First-principles data

According to r²SCAN+D4, Zr2TiTe2 (space group I4/mmm) has a magnetic moment of 0.00 μB per formula unit.
According to vdW-DF-cx, LiSnP (space group R-3m) has a magnetic moment of 0.00 μB per formula unit.
According to DFT (LDA), iron platinum (space group R-3m) has a magnetic moment of 3.05 μB per formula unit.
According to PBE+U, SrV7O12 (space group R-3) (remark: another spin order may be lower) has a magnetic moment of 13.0 μB per formula unit.
According to DFT-r2SCAN, HfVPd14 (space group P4/mmm) has a magnetic moment of 1.45 μB per formula unit.
At the DFT-PBE level, Lu3Pt4 (space group R-3) shows a magnetic moment of 0.00 μB per formula unit.
At the r²SCAN+rVV10 level, HgCd2BeTe4 (space group I-4) shows a magnetic moment of 0.00 μB per formula unit.
At the DFT-r2SCAN level, Na2Pb2S3 (space group I213) shows a magnetic moment of 0.00 μB per formula unit.